r²SCAN+U gives In₃UI₂Br₆ in C2/m, monoclinic a sizes of spin moments (with spin-orbit coupling, U) of 2.57 μB.
r2SCAN gives Y₃CrAl₃Sn₂ in P-62m, hexagonal a sizes of spin moments (with spin-orbit coupling, Cr) of 3.23 μB.